Simulation summary

bromine monochloride (C2/m); r2SCAN+rVV10; calculated electronic band gap: 1.79 eV
KBaBiHfO₆ (F-43m); HSE; calculated electronic band gap: 2.98 eV